Simulation summary

Task: estimate the r²SCAN+rVV10 result for P4S10 (space group R3c).
Answer: total magnetic moment per formula unit 0.00 μ_B

Q: What does GGA-PBEsol give for Ta2TiO6 (space group P42/mnm) (remark: other calculations of this phase find no net moment)?
A: The net magnetic moment is 0.86 μB per formula unit.

Task: estimate the r²SCAN result for CuRb3C4 (space group I-4m2).
Answer: total spin moment 0.00 μB per formula unit

Task: estimate the HSE result for TaCuCo4 (space group F-43m).
Answer: total magnetic moment 6.22 μB/formula unit